First-principles data

Q: What does r²SCAN give for Na2CaZrSi2O7F2 in P21/c?
A: The me* is 3.40 mₑ.